Simulation summary

formula; space group; functional; hyperbolic bandwidth [eV]; interband ε_2 averaged over 800–2500 nm
LaPtAg2; #63; r2SCAN; 0.00; 28
CaCu5-type LaNi5; P6/mmm; r2SCAN; 0.00; 43
Ca2Ni3Cu; R-3m; r2SCAN; 0.00; 41
Li3Pd3Al2; R3m; r2SCAN; 0.00; 40